Simulation summary

| formula | symmetry | theory | result |
|---|---|---|---|
| NaLiCa2Cl6 | R3 | r²SCAN | density 2.16 g/cm³; energy above competing phases 14 meV/atom; cohesive energy 3.92 eV/atom |
| NbVNi2Sn2 | P63/mmc | r²SCAN | density 8.80 g/cm³; cohesive energy 4.68 eV/atom; states at Fermi level 0.49 per eV per atom |
| LiCdZn | Pnma | r²SCAN | density 6.11 g/cm³; cohesive energy 1.54 eV/atom; states at Fermi level 0.261 per eV per atom |
| CaMoF6 | Fm-3m | r²SCAN | density 2.79 g/cm³; energy above competing phases -33 meV/atom; cohesive energy 4.90 eV/atom |